ordered Cs₀.₅K₀.₅MgSb₀.₂₅As₀.₇₅ (I4mm) ((001) biaxial strain, ε = -1.5%) was studied in HSE06, where its ε⊥ (normal to the (001) plane) equals 1.696 %. Ga3NAs2 (I-4m2) (+0.8% biaxial strain in the (001) plane) was studied in r2SCAN, where its ε⊥ (normal to the (001) plane) equals -0.762 %.